Simulation summary

hexagonal Sr4Ca5Al8 (P-6m2) by DFT-r2SCAN => cell volume V (Z = 1) 491.6 Å³
hcp hafnium metal (P63/mmc) by PET-OMAD-S (machine-learned potential) => cell volume V 43.43 Å³, number of atoms in the cell 2
monoclinic Ti4NiCu3Al4 (Pm) by PET-OMat-S (machine-learned potential) => cell volume V 174.6 Å³, number of atoms in the cell 12
trigonal Sn3Ge2Si (P3m1) by PET-OMat-S (machine-learned potential) => cell volume V (6 atoms) 177.0 Å³
trigonal LiNiGaCl6 (P-31c) by MACE-MPA-0 (machine-learned potential) (remark: not the ground state) => cell volume V (Z = 2) 355.9 Å³
tetragonal Sc2TaMn3 (P4/mmm) by MACE-MPA-0 (machine-learned potential) => cell volume V 95.25 Å³, number of formula units Z 1
CsVSe3 (C2221) by PET-OMat-S (machine-learned potential) => cell volume V 619.1 Å³, number of atoms in the cell 20
trigonal Ba3CdTa2O9 (barium cadmium tantalate) (P-3m1) by DFT-HSE06 => cell volume V 217.5 Å³, number of atoms in the cell 15, volume per atom 14.50 Å³